Fe₂Rh₃ [I4/mmm] by r²SCAN => electrons per atom (filled shells, Fe 3d) 6.4, band centre from the Fermi level (filled shells, Fe 3d) -3.85 eV, electrons per atom (filled shells, Rh 4d) 8.3, band centre from the Fermi level (filled shells, Rh 4d) -2.89 eV
CaFe₂(P₂O₇)₂ [P1̄] by r2SCAN+U shifted to the HSE06 gap => refractive index at 589 nm (at 42° from c) 1.74, refractive index at 589 nm (at 38° from b) 1.75, refractive index at 589 nm (at 48° from c) 1.81
Ag₂Zn(SCN)₄ [C2/c] by r²SCAN => energy of formation 0.1 eV/atom
Sr₂BN₂F [Pnma], F on the N site (FN), direct coordinates 0.32 0.25 0.73, Wyckoff symbol 4c by r2SCAN with HSE06 band edges (remark: further charges may be stable) => transition level above valence band (+2/0) 0.83 eV, transition level below conduction band (+2/0) 2.91 eV
HgPoI [C2/m] by r2SCAN+rVV10 => electron mass within layers 0.11 m_e, electron density of states mass 0.24 m_e, effective density of conduction states at 300 K 2.9e+18 per cm³, distance to the next conduction band 0.88 eV, hole mass 0.35 m_e, hole mass within layers 0.26 m_e
Na(CH4ON2)Cl·H2O [C2] by r2SCAN+rVV10 => gap slope with pressure 82.8 meV/GPa, theoretical gap slope with log volume -1.52 eV, theoretical least direct gap slope with log volume -3.18 eV, hydrostatic bulk modulus 18.3 GPa
YScPdAg [P4mm] by r²SCAN => field gradient Vzz (Y) -2.98 ×10²¹ V/m², field gradient's asymmetry (Y) 0.00, field gradient Vzz (Sc) 1.07 ×10²¹ V/m², field gradient's asymmetry (Sc) 0.00, quadrupole coupling size (Sc) 5.68 MHz, highest NQR line (Sc) 1.22 MHz
Ag₂AuIn [I4̄m2] by r²SCAN => theoretical band gap with spin-orbit coupling 0.00 eV
Na3Fe2Se4 [Pnma] by r²SCAN => electron mass (along a) 7.2 m_e, electron mass (along c) 8.2 m_e, electron mass (along b) 9.1 m_e
HfGeTe [P4/nmm], electrons in the conduction band by HSE06 + SOC => Seebeck coefficient at 900 K (doping 1e+21 per cm³) 6 μV/K
hexagonal La₂O₃ [P3̄m1], N–vacancy defect pair (NO–VO) by HSE06 (remark: N_O–v_O(+7) has rearranged away from the named sites; N_O–v_O(+7) may not be converged; a level of N_O–v_O may be missing) => net spin moment (charge +7) 0 μB
Cu₂ZnSiSSe₃ [Cm], +1.6% equibiaxial strain in (001), other strain components zero by HSE06 => lowest optical phonon at the zone centre (negative if imaginary) 69.66 cm⁻¹
KCaGeBr5 [C2/c] by r2SCAN+rVV10 shifted to the HSE06 gap => refractive index at long wavelengths 1.89, electronic permittivity 3.57, refractive index at 589 nm 1.96, birefringence at long wavelengths 0.088, birefringence at 589 nm 0.106, Abbe number 18
NbSnS₄ [P2/m] by optPBE-vdW => density of states within about 0.4 eV of the Fermi level 0.364 states/eV per atom
P21/m Nb2Se3(10-1) on P63/mmc Ru(0001) by r2SCAN+rVV10 => work of separation 1.91 J/m², shortest distance across 2.45 Å, contact potential -0.305 eV
NiWO₄ [P2/c] by TPSS (remark: not the ground state; doubtful: it includes the strain energy of another functional's geometry) => energy of formation -1.6 eV/atom; vs observed: formation enthalpy = -1128.4 kJ/mol (298 K)
BaZn2(BO3)2 [P-1] by r²SCAN => vibrational free energy (50 K) 86 meV/atom, vibrational free energy (100 K) 83 meV/atom, vibrational free energy (200 K) 72 meV/atom, vibrational free energy (298 K) 53 meV/atom, vibrational free energy (600 K) -36 meV/atom, vibrational free energy (1000 K) -205 meV/atom
half-Heusler ErPtBi by WC => density of states within about 0.2 eV of the Fermi level 6.061 states/eV per atom, mean Fermi velocity 0.379 10⁵ m/s, spin polarisation near the Fermi level -94.40 %, largest spin moment on one atom 2.568 μB
Cu₂ScO₄ [C2/c] by r²SCAN => isochoric specific heat at 298 K 0.561 J/(g K)
RbRhAs [P4/nmm] by r2SCAN+rVV10 => electrons per atom (filled shells, Rb 4p) 6.0, band centre from the Fermi level (filled shells, Rb 4p) -12.95 eV, electrons per atom (filled shells, Rh 4d) 8.3, band centre from the Fermi level (filled shells, Rh 4d) -3.45 eV, electrons per atom (filled shells, As 4s) 1.7, band centre from the Fermi level (filled shells, As 4s) -11.87 eV
LaNiRhGe₂ [P4/nmm] by r²SCAN (remark: metallic, and in good metals electrons carry most of the heat) => bulk over shear modulus 1.86, longitudinal sound speed 5.18 km/s, transverse sound speed 2.89 km/s, mean sound speed 3.22 km/s, Debye temperature 368 K, minimum lattice thermal conductivity 0.90 W/(m K)
Rb3CaY3Te7 [P3m1] by BEEF-vdW => density 4.50 g/cm³, energy above competing phases 33 meV/atom
wurtzite GaP [P63mc], Ga vacancy, in the growth that favours it most by r2SCAN with HSE06 band edges (remark: further charges may be stable) => formation energy with Fermi level in mid gap 2.72 eV
LaCu2Sb2 [P4/nmm] by Meep, on r2SCAN => contrast of the mask's dense lines 92.7 %, mask's difference in best focus between two pitches 9.9 nm
PdAuIn2 [P-3m1] by r²SCAN => states at Fermi level with spin-orbit coupling 0.40 per eV per atom
Ba₃In₂P₄ [C2/c], interstitial P (Pᵢ) by r2SCAN+rVV10 with HSE06 band edges => transition level above valence band (+1/0) 0.60 eV, transition level below conduction band (+1/0) 1.22 eV, transition level above valence band (0/-1) 0.72 eV, transition level below conduction band (0/-1) 1.10 eV
Sr₄FeNbO₈ [Cmmm] by r2SCAN+U => bulk modulus 131 GPa
film of monoclinic Nb₂Se₃ (101̄) on triclinic HfZrO₄ (101) [baddeleyite (-101)] by r2SCAN+rVV10 => shortest distance across 2.15 Å, interface dipole 0.45 eV
CaZrZn₂ [P4/mmm] by r²SCAN => states at the Fermi level per eV per atom of its element (Ca 3d) 0.36, states at the Fermi level per eV per atom of its element (Zr 4d) 0.79, states at the Fermi level per eV per atom of its element (Zn 3d) 0.009
(110)-oriented K₂PuCl₆ surface [C2/m], 17.6 Å thin film by PBEsol => net moment 0.4 μB/atom
YNiTe₂ [P2/m] by r2SCAN+rVV10 => electrons per atom (filled shells, Y 4d) 2.1, electrons per atom (filled shells, Ni 3d) 8.9, band centre from the Fermi level (filled shells, Ni 3d) -1.59 eV, electrons per atom (filled shells, Te 5s) 1.7, band centre from the Fermi level (filled shells, Te 5s) -11.55 eV, electrons per atom (filled shells, Te 5p) 4.5
LaSiBO₅ stillwellite [P3₁], missing Si atom (VSi), under the most favorable growth conditions for the defect by r2SCAN with HSE06 band edges => formation energy with Fermi level at valence band top (charge +2) 2.38 eV, formation energy with Fermi level at valence band top (charge +1) 3.63 eV, formation energy with Fermi level at valence band top (charge 0) 4.87 eV, formation energy with Fermi level at valence band top (charge -1) 7.15 eV, formation energy with Fermi level at valence band top (charge -3) 13.05 eV, formation energy with Fermi level at valence band top (charge -4) 16.00 eV